Simulation summary

compound	symmetry	method	result
monoclinic C$_{14}$H$_{10}$Cl$_2$Cu$_2$N$_4$	P2$_1$/c	r2SCAN+rVV10	C$_{46}$ 3.2 GPa
orthorhombic RhRuCr$_2$	Pmmn	r2SCAN	C$_{11}$ 386 GPa; C$_{12}$ 97.1 GPa; C$_{13}$ 118 GPa; C$_{22}$ 323 GPa; C$_{23}$ 153 GPa; C$_{33}$ 341 GPa
SrMgF4	Cmc21	r2SCAN	C$_{44}$ 20.7 GPa; C$_{55}$ 58.7 GPa; C$_{66}$ 34.7 GPa
orthorhombic VOCl	Pmmn	r2SCAN+U+rVV10	C$_{44}$ 13.0 GPa; C$_{55}$ 16.3 GPa; C$_{66}$ 56.7 GPa